Crystal & Symmetry & System & Theory & Result \\
\hline
Gd₃ScO & Pm3̄m & Gd-155 Mossbauer data & DFT (r2SCAN) & Gd IS (vs. SmPd₃ source) 0.21 mm/s \\
BaGd₂PdO₅ & P4/mbm & Gd-155 Mossbauer data & DFT (r2SCAN) & Gd IS (vs. SmPd₃ source) 0.55 mm/s; Gd quadrupole coupling constant 4.50 mm/s; electric field gradient V_zz at Gd 10.2 ×10²¹ V/m²; η_Q(Gd) 0.12 \\